Computed values

r2SCAN run on tetragonal BiCaFSe₂ [P4/nmm] finished: conventional cell volume (Z = 2) = 239.2 Å³
r2SCAN+rVV10 run on tetragonal barium palladium antimonide (BaPd₂Sb₂) [P4/mmm] finished: conventional cell volume (Z = 1) = 126.9 Å³